{"formula": "Ge2 Rh1 Zr2", "sg": "C2/m", "xc": "r2SCAN", "Zr 4d orbital occupancy per atom": 3.0, "barycentre of the filled part of the Zr 4d band referenced to the Fermi energy [eV]": -2.25, "Rh 4d orbital occupancy per atom": 8.4, "barycentre of the filled part of the Rh 4d band referenced to the Fermi energy [eV]": -3.07, "Ge 4s orbital occupancy per atom": 1.3, "barycentre of the filled part of the Ge 4s band referenced to the Fermi energy [eV]": -9.49}
{"formula": "Hf2FePdSb2", "sg": "I-42d", "xc": "r2SCAN", "Hf 5d orbital occupancy per atom": 3.1, "centroid of the occupied Hf 5d PDOS (E_VBM = 0) [eV]": -2.31, "Fe 3d orbital occupancy per atom": 7.2, "centroid of the occupied Fe 3d PDOS (E_VBM = 0) [eV]": -1.03, "Pd 4d orbital occupancy per atom": 9.2, "centroid of the occupied Pd 4d PDOS (E_VBM = 0) [eV]": -4.32}